First-principles data

Calculations on Ni11Sb [P-3m1] with r2SCAN yield a volume of the unit cell (Z = 1) of 135.0 Å³.